| formula | symmetry | case | theory | Γ_4ph/Γ_total of heat-carrying phonons at 300 K (r2SCAN, BTE) [%] | r2SCAN BTE mean free path Λ_50 at 50% thermal conductivity accumulation at 300 K [nm] |
|---|---|---|---|---|---|
| rhombohedral GdLuO3 | R3c | temperature: 300 | DFT-r2SCAN | 3.4 | 104.1 |